Crystal	Space group	Method	Theoretical smallest valence-to-conduction band separation at the same k-point [eV]	Theoretical band gap including spin-orbit coupling [eV]
Ag₂B₂Se₃S	C2, no. 5	HSE06	2.56	2.53